Simulation summary

- zincblende HgSe (space group F-43m, No. 216), biaxially strained by -3% in the (111) plane, cell otherwise fixed: DFT-HSE06 strain-induced change in total energy 20.82 meV atom⁻¹, average in-plane stress (tensile positive) -3.876 GPa
- arsenopyrite-type FeAsTe, under uniaxial strain of -2% in the [010] direction: DFT-PBEsol strain-induced change in total energy 6.740 meV atom⁻¹, uniaxial stress (tension positive) -6.298 GPa